First-principles data

With PBEsol+DMFT, we obtain for Rh2CoAs (I4/mmm, tetragonal) a linear specific heat coefficient γ of 59.24 mJ/(mol K²).

Calculations on Ni5CuIn2 (R-3m, rhombohedral) with PBEsol+DMFT yield a linear specific heat coefficient γ of 20.160 mJ/(mol K²).